DFT results

Rh3Al (P6_3/mmc, no. 194) was studied in PBEsol+DMFT, where its electronic heat capacity coefficient γ equals 7.860 mJ/(mol K²).

V5S4 (I4/m, no. 87) (under uniaxial strain of +1% in the [001] direction) was studied in PBEsol+DMFT, where its electronic heat capacity coefficient γ equals 19.620 mJ/(mol K²).